1. InGaSb2 [Pna21], (120) surface: r²SCAN surface ionization energy 4.72 eV
2. AcZnAsO [P4/nmm], (101) surface, 7.6 Å film: TASK surface ionization energy 4.14 eV
3. Te2As2Se, neutral tellurium-on-selenium antisite in a sheet, 60-atom cell: PBEsol ionization potential 4.86 eV
4. ZrO2 [P42/nmc], (101) surface, ending in O over O and 2 Zr, from the bulk band edges: r²SCAN surface ionization energy 7.46 eV
5. ZrTi2GeO8(100) surface [Cmm2, no. 35], 9.7 Å film: HSE06 surface ionization energy 8.48 eV
6. Y(TeO3)F(100) surface [P21/m, no. 11]: r²SCAN surface ionization energy 6.99 eV
7. Ni2ScSbO6(11-20) surface [R3, no. 146], O-terminated, with 2 O beneath, from the bulk band edges: r2SCAN+U surface ionization energy 7.55 eV
8. PbZrF6, film with its surfaces parallel to the (110) planes, about 9 Å thick: LDA ionization potential 8.64 eV
9. Ga7Te10(11-20) surface [R32, no. 155], Te-terminated, with 2 Te beneath, from the bulk band edges: HSE06 surface ionization energy 5.31 eV
10. Ca3N2 [C2/m], (20-1) surface: r²SCAN surface ionization energy 2.15 eV
11. Hf3SiO8(111) surface [P-43m, no. 215], terminated by 3 O, with O and Hf3Si beneath, from the bulk band edges: HSE06 surface ionization energy 9.10 eV
12. SbAsO4 [P21/m], (001) surface, ending in Sb over 2 O, from the bulk band edges: HSE06 surface ionization energy 6.97 eV